Compound, Symmetry, Theory, Result
C15 HfCo2, Fd-3m, r2SCAN meta-GGA, zz component of the Hf electric-field-gradient tensor in its principal axis system 0.00 ×10²¹ V/m²; zz component of the Co electric-field-gradient tensor in its principal axis system -4.12 ×10²¹ V/m²; asymmetry parameter η of the Co EFG tensor 0.00; unsigned quadrupole coupling constant (QCC) of Co 41.8 MHz; highest Co NQR frequency 8.96 MHz
Sr2SeS, P4/nmm, r2SCAN+rVV10, zz component of the Se electric-field-gradient tensor in its principal axis system 1.16 ×10²¹ V/m²; asymmetry parameter η of the Se EFG tensor 0.00; zz component of the S electric-field-gradient tensor in its principal axis system -0.63 ×10²¹ V/m²; asymmetry parameter η of the S EFG tensor 0.00; unsigned quadrupole coupling constant (QCC) of S 1.06 MHz; highest S NQR frequency 0.532 MHz
Y3BSe6, Cmc2_1, r2SCAN+rVV10, zz component of the B electric-field-gradient tensor in its principal axis system 0.155 ×10²¹ V/m²; asymmetry parameter η of the B EFG tensor 0.69; unsigned quadrupole coupling constant (QCC) of B 0.152 MHz; highest B NQR frequency 0.082 MHz
Fr3Pb2F7, I4/mmm, r2SCAN meta-GGA, zz component of the Pb electric-field-gradient tensor in its principal axis system -4.14 ×10²¹ V/m²; asymmetry parameter η of the Pb EFG tensor 0.00
C14H20FNOS, P2_1, r2SCAN+rVV10, zz component of the O electric-field-gradient tensor in its principal axis system 14.3 ×10²¹ V/m²; asymmetry parameter η of the O EFG tensor 0.31; unsigned quadrupole coupling constant (QCC) of O 8.88 MHz; highest O NQR frequency 2.61 MHz; zz component of the N electric-field-gradient tensor in its principal axis system -11.7 ×10²¹ V/m²; asymmetry parameter η of the N EFG tensor 0.07
Zn2NiAsO6, C2/c, r2SCAN+U, zz component of the Zn electric-field-gradient tensor in its principal axis system -2.91 ×10²¹ V/m²; asymmetry parameter η of the Zn EFG tensor 0.31; unsigned quadrupole coupling constant (QCC) of Zn 8.57 MHz; highest Zn NQR frequency 2.52 MHz; zz component of the Ni electric-field-gradient tensor in its principal axis system -3.96 ×10²¹ V/m²; asymmetry parameter η of the Ni EFG tensor 0.13
CrFe14Co, Cmmm, r2SCAN meta-GGA, zz component of the Cr electric-field-gradient tensor in its principal axis system 1.22 ×10²¹ V/m²; asymmetry parameter η of the Cr EFG tensor 0.84; unsigned quadrupole coupling constant (QCC) of Cr 4.43 MHz; highest Cr NQR frequency 2.46 MHz; zz component of the Co electric-field-gradient tensor in its principal axis system 3.66 ×10²¹ V/m²; asymmetry parameter η of the Co EFG tensor 0.21
Y3Ru2Ga3, Cmcm, r2SCAN meta-GGA, zz component of the Ru electric-field-gradient tensor in its principal axis system 4.94 ×10²¹ V/m²; asymmetry parameter η of the Ru EFG tensor 0.12; unsigned quadrupole coupling constant (QCC) of Ru 55.0 MHz; highest Ru NQR frequency 16.4 MHz